DFT results

According to DFT-r2SCAN, orthorhombic trifluorosulfonium tetrafluoroborate ((SF$_3$)(BF$_4$)) [Pnma] has a density ρ of 2.44 g/cm³, a decomposition energy ΔE$_d$ (compound minus competing phases) of -30 meV/atom and a crystal binding energy relative to isolated atoms of 4.06 eV atom⁻¹.
According to r2SCAN+rVV10, melt-quenched amorphous (Al$_2$O$_3$)$_{0.818}$(SiO$_2$)$_{0.182}$ (remark: a learned potential made the glass) has a density ρ of 3.129 g/cm³, an E of 161.240 GPa, an average coordination number of the cations of 4.533, an average bond length d$_{avg}$ of 1.796 Å and a formation energy of -3.189 eV atom⁻¹.
According to r2SCAN+rVV10, amorphous Sb33S38Te29 (remark: a learned potential made the glass) has a density ρ of 4.876 g/cm³, an E of 21.7 GPa, an average bond length d$_{avg}$ of 2.643 Å and a formation energy of -0.109 eV atom⁻¹.
According to DFT-r2SCAN, Er3Rh4Ge13 [Pm-3n] has a density ρ of 8.68 g/cm³.
At the r2SCAN+rVV10 level, orthorhombic Te$_2$S$_5$ [P2$_1$2$_1$2$_1$] shows a density ρ of 3.90 g/cm³, a decomposition energy ΔE$_d$ (compound minus competing phases) of 43 meV/atom and a crystal binding energy relative to isolated atoms of 2.87 eV atom⁻¹.
In the lab, CaPo (Fm-3m) shows a density of 6.04 g/cm³ (halite type). At the DFT-r2SCAN level, cubic calcium polonide (CaPo) [Fm-3m] shows a density ρ of 5.92 g/cm³, a decomposition energy ΔE$_d$ (compound minus competing phases) of -428 meV/atom and a crystal binding energy relative to isolated atoms of 3.77 eV atom⁻¹.
According to DFT-r2SCAN, tetragonal V$_2$TiN [P4/nmm] has a density ρ of 5.79 g/cm³, a decomposition energy ΔE$_d$ (compound minus competing phases) of 5 meV/atom, a crystal binding energy relative to isolated atoms of 5.71 eV atom⁻¹ and a DOS at the Fermi level of 0.62 per eV per atom.
According to DFT-r2SCAN, tetragonal MoLuGe [I4/mmm] has a density ρ of 10.14 g/cm³, a decomposition energy ΔE$_d$ (compound minus competing phases) of 62 meV/atom, a crystal binding energy relative to isolated atoms of 5.15 eV atom⁻¹ and a DOS at the Fermi level of 0.65 per eV per atom.
At the DFT-r2SCAN level, monoclinic Al$_3$CuK$_2$Te$_6$ [C2/c] shows a density ρ of 4.13 g/cm³, a decomposition energy ΔE$_d$ (compound minus competing phases) of -2 meV/atom and a crystal binding energy relative to isolated atoms of 3.29 eV atom⁻¹.
At the DFT-HSE06 level, orthorhombic ordered Zn$_{0.5}$Cd$_{0.25}$Hg$_{0.25}$S$_{0.75}$Se$_{0.25}$ [Amm2] shows a density ρ of 5.470 g/cm³, an average distance from each atom to its closest neighbor of 2.429 Å, a lattice constant a of 4.020 Å, a cell parameter along the b axis of 8.083 Å, a lattice parameter c of 11.56 Å and an average bond length from Cd to its 4 closest atoms of 2.566 Å.
At the DFT-r2SCAN level, orthorhombic Mn$_3$W$_3$B$_4$ [Amm2] shows a density ρ of 12.29 g/cm³, a decomposition energy ΔE$_d$ (compound minus competing phases) of 13 meV/atom, a crystal binding energy relative to isolated atoms of 6.24 eV atom⁻¹ and a DOS at the Fermi level of 0.29 per eV per atom.
According to r2SCAN+rVV10, tetragonal Bi$_4$Au$_3$PdSr$_2$ [P-4m2] has a density ρ of 10.5 g/cm³.
At the r2SCAN+rVV10 level, triclinic MoVO$_5$F [P1] shows a density ρ of 4.26 g/cm³ and a crystal binding energy relative to isolated atoms of 5.60 eV atom⁻¹.
At the DFT-r2SCAN level, cubic Co$_4$Tb$_3$Ge$_{13}$ [Pm-3n] shows a density ρ of 8.27 g/cm³.
At the DFT-r2SCAN level, Sc2Mg [Cmcm] shows a density ρ of 2.64 g/cm³.
According to DFT-r2SCAN, rhombohedral Hg$_5$Mg$_2$Se$_2$Te$_5$ [R3m] has a density ρ of 6.643 g/cm³, an average distance from each atom to its closest neighbor of 2.754 Å, a lattice constant a of 4.546 Å, a lattice parameter c of 77.41 Å and a mean distance between the mercury site and the 4 closest atoms of 2.803 Å.
Measurements on MgTiO3 (R3c) find a = 5.077, c = 13.716 Å (LiNbO3-type, quenched from 21 GPa and 1600 °C, measured at ambient pressure, powder X-ray diffraction). Measurements on MgTiO3 (R-3) find a density of 3.91 g/cm³ (298 K). At the DFT-r2SCAN level, LiNbO3-type MgTiO3 [R3c] shows a density ρ of 3.921 g/cm³, an average distance from each atom to its closest neighbor of 1.895 Å, a lattice constant a of 5.067 Å, a lattice parameter c of 13.73 Å and a mean distance between the titanium site and the 6 closest atoms of 1.995 Å.
According to r2SCAN+U, monoclinic WTiCa$_2$O$_6$ [P2$_1$/c] has a density ρ of 5.83 g/cm³ and a decomposition energy ΔE$_d$ (compound minus competing phases) of 51 meV/atom.
At the DFT-r2SCAN level, NdAgO2 [R-3m] shows a density ρ of 6.37 g/cm³ and a decomposition energy ΔE$_d$ (compound minus competing phases) of 21 meV/atom.
According to DFT-PBEsol, monoclinic WCaBaO$_3$F$_4$ [Cc] has a density ρ of 5.552 g/cm³, an average distance from each atom to its closest neighbor of 2.049 Å, a lattice constant a of 9.643 Å, a cell parameter along the b axis of 10.11 Å, a lattice parameter c of 7.371 Å and a conventional unit-cell parameter β of 126.1 degrees.
According to DFT-r2SCAN, monoclinic Nb$_{13}$CuO$_{33}$ [C2/m] has a density ρ of 4.47 g/cm³.
At the r2SCAN+rVV10 level, orthorhombic NiTaTe$_2$ [Pmna] shows a density ρ of 9.05 g/cm³, a decomposition energy ΔE$_d$ (compound minus competing phases) of -3 meV/atom, a crystal binding energy relative to isolated atoms of 4.93 eV atom⁻¹ and a DOS at the Fermi level of 0.42 per eV per atom.
Measurements on MgGeN2 (Pna21) find a density of 4.41 g/cm³ (X-ray density, X-ray powder diffraction). According to r2SCAN+rVV10, orthorhombic MgGeN2 [Pna21] has a density ρ of 4.44 g/cm³, a decomposition energy ΔE$_d$ (compound minus competing phases) of -258 meV/atom and a crystal binding energy relative to isolated atoms of 4.66 eV atom⁻¹.
According to DFT-r2SCAN, monoclinic HfMg$_2$Ge$_3$O$_{10}$ [Cm] has a density ρ of 5.570 g/cm³, an average distance from each atom to its closest neighbor of 1.892 Å, a lattice constant a of 9.787 Å, a cell parameter along the b axis of 3.733 Å, a lattice parameter c of 9.878 Å and a conventional unit-cell parameter β of 91.74 degrees.
At the r2SCAN+rVV10 level, amorphous Si78Al14B8 oxynitride with 14% N (remark: a learned potential made the glass) shows a density ρ of 2.398 g/cm³, an E of 86.776 GPa, an average coordination number of the cations of 3.936, an average bond length d$_{avg}$ of 1.646 Å and a formation energy of -2.636 eV atom⁻¹.
At the DFT-r2SCAN level, a-W$_{56}$Cu$_{39}$P$_5$ (remark: a learned potential made the glass) shows a density ρ of 14.90 g/cm³, a mean coordination number (MCN) of 12.4, an average bond length d$_{avg}$ of 2.731 Å and a formation energy of 0.358 eV atom⁻¹.
At the r2SCAN+rVV10 level, melt-quenched amorphous (Ta$_2$O$_5$)$_{0.869}$(SiO$_2$)$_{0.131}$ (remark: a learned potential made the glass) shows a density ρ of 7.03 g/cm³.
According to DFT-r2SCAN, monoclinic ZrHf$_3$N [C2/m] has a density ρ of 11.34 g/cm³, a decomposition energy ΔE$_d$ (compound minus competing phases) of 6 meV/atom, a crystal binding energy relative to isolated atoms of 6.75 eV atom⁻¹ and a DOS at the Fermi level of 0.44 per eV per atom.
At the r2SCAN+rVV10 level, orthorhombic Zr$_4$Mg$_3$N$_7$ [Cmmm] shows a density ρ of 5.57 g/cm³, a decomposition energy ΔE$_d$ (compound minus competing phases) of 3 meV/atom, a crystal binding energy relative to isolated atoms of 6.23 eV atom⁻¹ and a DOS at the Fermi level of 0.08 per eV per atom.
According to DFT-r2SCAN, tetragonal SnGa$_2$La$_5$ [I4/mcm] has a density ρ of 6.32 g/cm³.
In experiments on Ta2O5 (phase not stated), the density is 8.2 g/cm³ (given as specific gravity). In experiments on Ta2O5 (rhombic), the cohesive energy is 7.1745 eV per atom (0 K). At the DFT-r2SCAN level, B-tantala [C2/c] shows a density ρ of 8.75 g/cm³ and a crystal binding energy relative to isolated atoms of 7.39 eV atom⁻¹.
According to DFT-r2SCAN, InGaHf2N2Cl2 [P-3] has a density ρ of 6.77 g/cm³, a decomposition energy ΔE$_d$ (compound minus competing phases) of 50 meV/atom, a crystal binding energy relative to isolated atoms of 5.31 eV atom⁻¹ and a DOS at the Fermi level of 0.15 per eV per atom.